Simulation summary

With PBE, we obtain for Na2CO2I2 (C2/m) a cell volume of 497.4 Å³ and a number of atoms in the cell of 14.
With EAM (force field), we obtain for Al$_3$FeZr$_2$ (R$\bar{3}$m) (remark: doubtful: it relaxed to a cell whose proportions differ from the given one's by over 8%) a cell volume (hexagonal axes, 18 atoms) of 308.1 Å³.
Calculations on Pt$_4$Rh$_5$ (I4/mmm) with PBEsol yield a cell volume (Z = 2) of 255.1 Å³ and a volume per atom of 14.17 Å³.
With LDA, we obtain for Ca2AsI (R-3m) a cell volume (hexagonal axes) of 341.9 Å³ and a number of atoms in the cell of 12.
Calculations on Ba3SnO5 (P4/ncc) with r2SCAN yield a cell volume of 691.6 Å³ and a number of formula units Z of 4.
Calculations on CaMg3La2Ni4 (C222) with LDA yield a cell volume of 383.4 Å³ and a number of atoms in the cell of 20.
Calculations on 2H-carborundum (P6$_3$mc) with PET-MAD-S 1.6 (machine-learned potential) yield a cell volume (Z = 2) of 41.49 Å³.
With r2SCAN, we obtain for SrCa3Pd8 (R3m) a cell volume (hexagonal axes) of 689.4 Å³, a number of atoms in the cell of 36 and a volume per atom of 19.15 Å³.
Calculations on B2 AuCd (Pm-3m) with PBEsol yield a cell volume (Z = 1) of 36.64 Å³ and a volume per atom of 18.32 Å³.
With r2SCAN, we obtain for CoMnAs$_2$ (Pmc2$_1$) a cell volume (8 atoms) of 117.8 Å³.
With r²SCAN+rVV10, we obtain for Li11Sb2N7 (P1) a cell volume (Z = 1) of 205.4 Å³.
With r2SCAN, we obtain for CrZr2VN4 (Cm) a cell volume of 340.5 Å³ and a number of atoms in the cell of 32.
With r2SCAN, we obtain for CuPt-ordered GaInSb$_2$ a cell volume (hexagonal axes) of 381.6 Å³ and a number of formula units Z of 3.
With PBEsol, we obtain for Hf3Fe (P4/mmm) a cell volume (4 atoms) of 71.98 Å³ and a volume per atom of 17.99 Å³.
With PBEsol, we obtain for zirconium thallium carbide (P6$_3$/mmc) a cell volume of 143.7 Å³ and a number of atoms in the cell of 8.
With rev-vdW-DF2, we obtain for ScPS$_2$ (Cm) a cell volume (16 atoms) of 366.0 Å³.